Simulation summary

| Formula | Space group | System | Theory | Remark | Highest optical phonon frequency at Γ [cm⁻¹] |
|---|---|---|---|---|---|
| rhombohedral Cd3 Mg2 Se5 | R-3m, no. 166 | - | r²SCAN | without LO-TO splitting | 299 |
| cubic Co6 Nb1 Ti1 | Fm-3m, no. 225 | - | PET-OMat-S (machine-learned potential) | without LO-TO splitting | 269 |
| hexagonal C2 Mo1 Si1 Ti2 | P-6m2, no. 187 | - | PET-MAD-S 1.6 (machine-learned potential) | without LO-TO splitting | 642 |
| TiTaCu | P4/nmm | - | r²SCAN | without LO-TO splitting | 258 |
| rhombohedral Ba2 La1 O6 Ru1 | R-3, no. 148 | - | r²SCAN | without LO-TO splitting | 738 |
| AgGaGeSe4 | I-4 | - | r2SCAN+rVV10 | without LO-TO splitting | 279 |
| BaCuAlSi2 | I-4m2 | +1.6% uniaxial strain along [001] | DFT-LDA | without LO-TO splitting | 365 |
| rhombohedral Li1 O2 Sc1 | R-3m, no. 166 | - | PBEsol+U | without LO-TO splitting | 820 |
| orthorhombic Al3 I1 Te3 | Pnma, no. 62 | - | r2SCAN+rVV10 | without LO-TO splitting | 432 |
| monoclinic As1 Bi3 Te3 | P2_1/m, no. 11 | - | r2SCAN+rVV10 | has imaginary modes; without LO-TO splitting | 154 |
| cubic Mo1 Nb1 | Pm-3m, no. 221 | -3% uniaxial strain parallel to [110] | r²SCAN | without LO-TO splitting | 262 |
| Pt3Se4Te2 | P3m1 | +1.6% uniaxial strain along [11-20] | rVV10 | without LO-TO splitting | 195 |
| monoclinic Cl4 K2 Na1 Rb1 | P2/m, no. 10 | - | GGA-PBEsol | without LO-TO splitting | 173 |
| trigonal Mn1 S5 Zn4 | P3m1, no. 156 | - | r²SCAN | without LO-TO splitting | 345 |
| tetragonal Ga1 Na1 O4 Pb2 | I-42m, no. 121 | - | MACE-MPA-0 (machine-learned potential) | without LO-TO splitting | 522 |
| monoclinic Au5 Ni1 | P2/m, no. 10 | - | MACE-MPA-0 (machine-learned potential) | without LO-TO splitting | 145 |
| Ag3NpF8 | I4/mmm | - | r²SCAN | has imaginary modes; without LO-TO splitting | 386 |
| tetragonal Al1 Ca1 O4 Y1 | I4mm, no. 107 | - | r²SCAN | without LO-TO splitting | 810 |
| trigonal Hf2 Pt1 Se8 Sn1 | P3m1, no. 156 | - | rVV10 | without LO-TO splitting | 239 |
| anti-Ruddlesden-Popper Ba4Sb2O | - | - | r2SCAN+rVV10 | has imaginary modes; without LO-TO splitting | 215 |
| tetragonal Hf4 Nb3 | I4/mmm, no. 139 | - | r²SCAN | without LO-TO splitting | 174 |
| tetragonal Cu1 Li1 Sc2 Se4 | I-42m, no. 121 | under +5.4% shear between [100] and [001] | r2SCAN+D3(BJ)-ATM | without LO-TO splitting | 332 |
| monoclinic Co4 Ni1 Pd1 | Cm, no. 8 | - | MACE-MPA-0 (machine-learned potential) | without LO-TO splitting | 245 |
| orthorhombic B1 Pd2 | Pnnm, no. 58 | - | optB88-vdW | without LO-TO splitting | 553 |
| orthorhombic F5 In1 Mn1 | Immm, no. 71 | - | r2SCAN+U | has imaginary modes; without LO-TO splitting | 657 |
| cubic Mn3 V1 | Pm-3m, no. 221 | - | r²SCAN | without LO-TO splitting | 377 |
| Yb4Mg4Fe3H22 | P-43m | - | r²SCAN | has imaginary modes; without LO-TO splitting | 1888 |
| monoclinic Cd1 S1 Se1 Zn1 | Cm, no. 8 | at 1 GPa | GGA-PBEsol | without LO-TO splitting | 306 |
| Ga3Al2N4P | R3m | - | GGA-PBEsol | without LO-TO splitting | 716 |
| orthorhombic Ba1 La1 N1 O1 | Pca2_1, no. 29 | - | r²SCAN | without LO-TO splitting | 510 |
| rhombohedral Cd4 S1 Se2 Te1 | R3m, no. 160 | ε_biax = +1% in the (10-10) plane | GGA-PBEsol | without LO-TO splitting | 267 |
| trigonal Ba1 Li2 Sb2 Sr1 | P-3m1, no. 164 | - | r²SCAN | without LO-TO splitting | 345 |